{"formula": "(01-12)-oriented rhombohedral Ti5C3As2 surface", "sg": "R-3m, rhombohedral", "xc": "learned potential, on a structure that it relaxed and DFT didn't", "CO adsorption energy from a machine learning potential (structure relaxed with that potential, not DFT) [eV]": -0.70}